Calculated properties

Within DFT-PBEsol, CdAuAgSiS4 in I-4, tetragonal is found to have a cell volume V of 342.6 Å³, a number of formula units Z of 2 and a volume per atom of 21.41 Å³.
Within r2SCAN+rVV10, Sc3I7Br in P3m1 is found to have a cell volume V of 388.5 Å³ and a number of formula units Z of 1.
Within MACE-MPA-0 (machine-learned potential), Nb2Y5O12 in C2/m, monoclinic is found to have a cell volume V (38 atoms) of 521.7 Å³.
Within r2SCAN+D3(BJ), C22I14 in C2/m, monoclinic is found to have a cell volume V (72 atoms) of 1753 Å³.
Bi2Sc6Se11S in Pm, monoclinic was studied in PET-OMat-S (machine-learned potential), where its cell volume V equals 485.4 Å³ and its number of formula units Z equals 1.
Within r2SCAN+D3(BJ)-ATM, AlIn3P3As in R3m, rhombohedral is found to have a cell volume V (hexagonal axes) of 593.9 Å³, a number of formula units Z of 3 and a volume per atom of 24.74 Å³.
ZrNbO4 in P-4m2, tetragonal was studied in MACE-MPA-0 (machine-learned potential), where its cell volume V (Z = 1) equals 67.84 Å³ and its volume per atom equals 11.31 Å³.
IrRhTi2 in P4/mmm, tetragonal was studied in DFT-r2SCAN, where its cell volume V (Z = 1) equals 59.16 Å³ and its volume per atom equals 14.79 Å³.
Within PET-OMat-S (machine-learned potential), Sc6As2S in C2/m, monoclinic is found to have a cell volume V (Z = 2) of 369.5 Å³ and a volume per atom of 20.53 Å³.
Mo2Ti2CN in I-4m2, tetragonal was studied in PET-OMat-S (machine-learned potential), where its cell volume V (12 atoms) equals 153.1 Å³.
Within r2SCAN+SOC, BaAu3B2 in P6/mmm is found to have a cell volume V of 100.1 Å³, a number of formula units Z of 1 and a volume per atom of 16.69 Å³.
Within DFT (LDA), GaAgCa2Te4 in I-42m, tetragonal is found to have a cell volume V (16 atoms) of 555.5 Å³.
Na3As-type Na3Sb was studied in DFT-PBEsol, where its cell volume V (Z = 2) equals 231.4 Å³ and its volume per atom equals 28.92 Å³.
NbTiC2 in Fd-3m, cubic was studied in DFT-PBEsol, where its cell volume V equals 669.4 Å³ and its number of atoms in the cell equals 64.
hcp Mg in P63/mmc was studied in EAM (force field), where its cell volume V (2 atoms) equals 45.56 Å³ and its volume per atom equals 22.78 Å³.
SrNiTeO6 in P312 was studied in HISS+SOC, where its cell volume V equals 116.0 Å³ and its number of atoms in the cell equals 9.